## monoclinic Ga3IrOsZn (C2, #5), temperature: 300
Boltzmann equation in PET-MAD, on a structure that the potential relaxed and DFT didn't results
mean LTC at 300 K (phonon Boltzmann equation, machine-learned force field): 4.33 W/mK
lattice thermal conductivity along the most conductive direction at 300 K from the Boltzmann transport equation with a machine-learned potential: 4.78 W/mK
Boltzmann-transport lattice thermal conductivity κl along the poorest-conducting direction at 300 K from a machine-learned force field: 3.48 W/mK
lattice thermal conductivity anisotropy ratio κ_max/κ_min at 300 K (BTE, machine-learned potential): 1.37
directionally averaged lattice thermal conductivity κL of the isotopically pure crystal at 300 K from the phonon BTE with an ML potential: 4.36 W/mK
mean ratio of phonon linewidth to phonon frequency at 300 K from the Boltzmann equation with MLIP force constants: 1.60 %

## YScB2O6 (R-3), temperature: 300, grain: 20
Boltzmann equation in PET-MAD, on a structure that the potential relaxed and DFT didn't results
mean LTC at 300 K (phonon Boltzmann equation, machine-learned force field): 8.13 W/mK
lattice thermal conductivity along the most conductive direction at 300 K from the Boltzmann transport equation with a machine-learned potential: 8.60 W/mK
Boltzmann-transport lattice thermal conductivity κl along the poorest-conducting direction at 300 K from a machine-learned force field: 7.90 W/mK
lattice thermal conductivity anisotropy ratio κ_max/κ_min at 300 K (BTE, machine-learned potential): 1.09
directionally averaged lattice thermal conductivity κL of the isotopically pure crystal at 300 K from the phonon BTE with an ML potential: 8.21 W/mK
mean ratio of phonon linewidth to phonon frequency at 300 K from the Boltzmann equation with MLIP force constants: 1.84 %

## monoclinic AlGaO3, temperature: 300
Boltzmann equation in PET-MAD, on a structure that the potential relaxed and DFT didn't results
mean LTC at 300 K (phonon Boltzmann equation, machine-learned force field): 24.63 W/mK
lattice thermal conductivity along the most conductive direction at 300 K from the Boltzmann transport equation with a machine-learned potential: 32.92 W/mK
Boltzmann-transport lattice thermal conductivity κl along the poorest-conducting direction at 300 K from a machine-learned force field: 18.19 W/mK
lattice thermal conductivity anisotropy ratio κ_max/κ_min at 300 K (BTE, machine-learned potential): 1.81
directionally averaged lattice thermal conductivity κL of the isotopically pure crystal at 300 K from the phonon BTE with an ML potential: 24.99 W/mK
mean ratio of phonon linewidth to phonon frequency at 300 K from the Boltzmann equation with MLIP force constants: 0.94 %